r2SCAN meta-GGA predicts that cubic Laves phase YIr2 has an yttrium 4d occupation number per atom of 2.1, a centroid of the occupied Y 4d PDOS (EF = 0) of -2.97 eV, an iridium 5d occupation number per atom of 8.0 and a centroid of the occupied Ir 5d PDOS (EF = 0) of -3.04 eV. r2SCAN meta-GGA predicts that MgHfZr2 (P4/mmm) has a modulus of elasticity in shear of 39.7 GPa, a Young's modulus (Y) of 101 GPa, a Poisson's ratio ν of 0.28, a ρ_calc of 6.97 g/cm3, a bulk modulus B of 74.2 GPa and a universal elastic anisotropy index of 1.5. DFT (PBEsol) gives Cs2LiAlF6 (P-3m1) a heat of formation of -3.2 eV/atom. r2SCAN meta-GGA gives NbAg2Zn3 (P4/mmm) a small-sphere absorption in water over the 400–700 nm range of 17 μm²/μm³ and a small-sphere absorption in water over the 700–1350 nm range of 4.8 μm²/μm³. r2SCAN+U gives Co5(P2O7)4 (P-1) a distance between the nearest phosphorus and oxygen atoms of 1.46 angstrom and a distance between the nearest cobalt and oxygen atoms of 1.79 angstrom. PET-OMat-S (machine-learned potential) gives Ba6SiGeO2 (I-42m) (-1.5% uniaxial strain along [110]) a volume of 32 Å3/atom. DFT (PBEsol) gives GaAl2P3 (Imm2) (-1% uniaxial strain along [100]) a wavenumber of the lowest-lying optical phonon at the Brillouin zone centre (negative if imaginary) of 111.9 cm⁻¹, an orientationally averaged electronic relative permittivity εr,∞ of 9.023, a mean κ_lat (T = 300 K) of 39.22 W/m·K, a direction-averaged lattice contribution to the thermal conductivity at 300 K with every element isotopically pure of 40.09 W/m·K and a static refractive index n(0) averaged over directions of 3.004. SevenNet-l3i5 (machine-learned potential) predicts that zircon-type gadolinium(III) arsenate has a volume of 14 Å3/atom. r2SCAN+rVV10 with HSE06 band edges gives hexagonal Hf(0001) on a hexagonal CdS(0001)A substrate (remark: this method failed a lab check: a barrier's change between two metals on one substrate) an electron barrier height of 0.03 eV and a hole barrier height of 2.17 eV. r2SCAN with the coupling to phonons predicts that Y2NiAlGe5 (Amm2) has an electronic heat capacity coefficient calculated with r2SCAN, after any correction for spin-orbit interaction of 12.92 mJ/(mol K²). r2SCAN+rVV10 with HSE06 band edges predicts that Fm-3m CaO(100) on Fm-3m BaO(100) has a valence-band edge of CaO above that of BaO of -1.13 eV and a conduction-band edge of CaO above that of BaO of 0.954 eV. r2SCAN shifted to the HSE06 gap gives Tl2Al2O(PO4)2 (P-1) a lowest photon energy with direct absorption coefficient α_dir ≥ 1 μm⁻¹ of 5.38 eV, a calculated absorption onset energy minus bandgap of 0.32 eV, a lowest photon energy with direct absorption coefficient α_dir ≥ 10 μm⁻¹ of 5.50 eV, an optical absorption coefficient for vertical transitions at a wavelength of 589 nm of 0.00 per μm and an ideal PCE at 0.5 μm absorber thickness (direct transitions only) of 0.0 %. DFT (PBEsol) predicts that CsLi2SbBr6 (R-3) has an incompressibility of 13 GPa. HSE06 hybrid DFT predicts that VGa3 (I4/mmm) has a wavenumber of the lowest-lying optical phonon at the Brillouin zone centre (negative if imaginary) of 131.0 cm⁻¹. r2SCAN+rVV10 predicts that Al2SeS2 (C2/m) (at 600 K) has a third-order anharmonic force in classically sampled thermal configurations as a percent of the harmonic force of 24, a percent of heat-carrying phonon scattering due to four-phonon processes of 26 and a tunnelling contribution as a percentage of thermal conductivity of 15. r2SCAN meta-GGA gives AlNbO4 (Pnc2) a hole Fröhlich coupling constant of 3.66, a hole polaron binding energy of 329 meV and an average LO phonon energy of 85 meV. r2SCAN meta-GGA gives ZnBe2Te3 (Cc) a single-axis rms displacement u_rms (Zn, 298 K) of 0.108 angstrom, a single-axis rms displacement u_rms (Be, 298 K) of 0.105 angstrom and a single-axis rms displacement u_rms (Te, 298 K) of 0.088 angstrom. r2SCAN meta-GGA predicts that NbNi5Cu2 (I4/mmm) has a heat of formation of -0.1 eV/atom. MACE-MPA-0 (machine-learned potential) predicts that Mo substituting for Ag in Ag2CdGeS4 (Pmn21) (1 in 8) has a substitution energy of 1.9 eV. r2SCAN meta-GGA gives YPdSi2 (Pnma) an incompressibility of 122 GPa. Boltzmann equation in r2SCAN predicts that SrMg2N2 (P-3m1) has a fractional contribution of intermode tunnelling to κph at T = 300 K from the phonon Boltzmann equation in r2SCAN of 1.80 %, a lattice thermal conductivity anisotropy ratio κ_max/κ_min at 300 K (BTE, r2SCAN) of 1.51, a smallest principal value of the lattice thermal conductivity tensor at 300 K from the Boltzmann transport equation with r²SCAN of 7.98 W/m·K, an average relative linewidth ⟨Γ/ω⟩ at 300 K from the r2SCAN phonon Boltzmann equation of 1.65 % and an average κL (r2SCAN, 300 K) of 10.71 W/m·K. PBE0 predicts that InAlO3 (R3) has a calculated largest eigenvalue gap in the neighborhood of the Fermi level of 5.062 eV and a calculated electronic gap between occupied and empty levels of 5.062 eV. r2SCAN+rVV10 gives Tl4YAc3S8 (R-3m) a mean atoms-in-molecules (AIM) charge on Tl of 0.59 e, a mean atoms-in-molecules (AIM) charge on Y of 2.04 e, a mean atoms-in-molecules (AIM) charge on Ac of 2.05 e and a mean atoms-in-molecules (AIM) charge on S of -1.32 e. r2SCAN+U gives ZnMnSnO4 (P4122) a zinc electric field gradient (Vzz) of 1.44 ×10²¹ V/m², an electric field gradient asymmetry η at the zinc nucleus of 0.07, a magnitude of CQ(Zn) of 4.24 MHz, a position of the highest-frequency peak in the zinc NQR spectrum of 1.27 MHz, a manganese electric field gradient (Vzz) of 0.99 ×10²¹ V/m² and an electric field gradient asymmetry η at the manganese nucleus of 0.20. r2SCAN-L predicts that L12 TaRh3 has a heat of formation of -0.6 eV/atom. r2SCAN+U predicts that Fr2KMoF6 (Fm-3m) has a local magnetic moment on Mo of 1.75 Bohr magnetons and a local magnetic moment on F of 0.03 Bohr magnetons. r2SCAN meta-GGA gives Ca2ScPd4Sn3 (P-4m2) an interband imaginary permittivity ε″ at 3 eV of 7.4 and an interband imaginary permittivity ε″ at 5 eV of 6.5. r2SCAN+rVV10 gives I-42d CuAlS2(110) on Fd-3m Lu2Sn2O7(110) a separation work of 1.12 J/m^2, a shortest distance across the interface of 1.77 angstrom and an interfacial dipole energy of 1.62 eV. r2SCAN with hybrid band edges predicts that amorphous La0.8Zr0.2O1.6 on monolayer MoTe2 (remark: a learned potential made the glass; this method failed its lab check) has a conduction band offset (La0.8Zr0.2O1.6 relative to MoTe2) of 3.114 eV and a valence band offset (hole barrier) of 0.988 eV. r2SCAN+U predicts that Cu3Fe3Sc5CrO15 (P31m) has an incompressibility of 166 GPa. r2SCAN meta-GGA gives Ba2In3Ga4Ge (P-4m2) an ε1 at 633 nm of -1.5 and an Im(ε) at 633 nm of 24. the relaxation of a second structure type (r2SCAN) gives IrGe2 (Fm-3m) a ΔEg^DFT (initial phase → rutile phase) of 0.00 eV and a (V_rutile − V_initial)/V_initial of 15.9 %.